Calculated properties

## NbSn2S6 (R-3)
PBEsol+DMFT results
γ: 6.795 mJ/(mol K²)

## NbSn2S2Se4 (P3m1), -1.2% biaxial strain in the (0001) plane
PBEsol+DMFT results
γ: 12.492 mJ/(mol K²)

## Al6Pd5Ni (Immm)
PBEsol+DMFT results
γ: 9.18 mJ/(mol K²)

## TaW3Mo2 (Cmm2)
PBEsol+DMFT results
γ: 6.696 mJ/(mol K²)